Computed values

| crystal | system | functional | calculated Eg [eV] |
|---|---|---|---|
| intermetallic LaZn₂In | (001)-oriented film, ca. 8 Å thick, in the ordered crystal's own setting, outermost In sites occupied by Sn | DFT (r2SCAN) | 0.0 |